Computed values

[r²SCAN+U, scaled to measurement] Mg2GaPN4 (Pmn21, No. 31): energy of Mn²⁺'s emission from r2SCAN+U = 1.91 eV
[r²SCAN+U, scaled to measurement] LiCdAlF6 (P6322, No. 182): energy of Mn²⁺'s emission from r2SCAN+U = 2.42 eV
[r²SCAN+U, scaled to measurement] MgZnGaS3Cl (P2/c): energy of Mn²⁺'s emission from r2SCAN+U = 1.68 eV